According to RPBE, PdCs2Br3Cl (Amm2, No. 38) (compare: mixture) has an electronic band gap from the Hammer–Hansen–Nørskov (RPBE) functional of 1.46 eV. In experiments on In(OH)3 (Im-3), the band gap is 5.17 eV. At the RPBE level, indium(III) hydroxide (R3c, No. 161) (compare: structure) shows an electronic band gap from the Hammer–Hansen–Nørskov (RPBE) functional of 2.66 eV.